Simulation summary

K₂PtTeSe (No. 44) | r2SCAN+rVV10 | ⟨q_Bader⟩(K): 0.79 e | ⟨q_Bader⟩(Pt): -0.36 e | ⟨q_Bader⟩(Te): -0.48 e | ⟨q_Bader⟩(Se): -0.74 e
Ba₃CaRu₂O₉ (No. 164), (01-11) surface, outermost layer O, subsurface Ba₃O, from the bulk band edges | r2SCAN meta-GGA | surface ionization energy: 3.5 eV